Calculations on trigonal Mn<sub>2</sub>Sb<sub>2</sub>Sr (space group P-3m1) ((0001) in-plane biaxial strain of -2%) with GGA-PBEsol (remark: not the ground state) yield an electronic DOS in a window of about ±0.2 eV centered on the Fermi energy of 1.155 states/eV per atom, a spin polarisation of the electronic states near the Fermi level of -47.59 %, a maximum site-projected spin moment of 3.096 μB, a strain-induced change in total energy of 3.984 meV per atom and a mean biaxial stress (tension positive) of -1.183 GPa. With r2SCAN+rVV10, we obtain for monoclinic AsAt<sub>5</sub>Ca<sub>4</sub> (space group C2/m) a mean atomic volume of 38 Å³ per atom. With r2SCAN+rVV10, we obtain for Lu<sub>2</sub>MnSe<sub>4</sub> spinel a c<sub>v</sub> at 298 K of 0.233 J g⁻¹ K⁻¹. With SevenNet-l3i5 (machine-learned potential), we obtain for tetragonal Fe<sub>2</sub>PdPt (space group P4/mmm) a Voigt–Reuss–Hill shear modulus of 52.40 GPa, a modulus of elasticity (Hill average) of 143.3 GPa, an elastic stiffness coefficient c<sub>11</sub> of 200.7 GPa, an elastic stiffness coefficient c<sub>12</sub> of 155.3 GPa, an elastic stiffness coefficient c<sub>13</sub> of 154.5 GPa and an elastic stiffness coefficient c<sub>33</sub> of 323.0 GPa.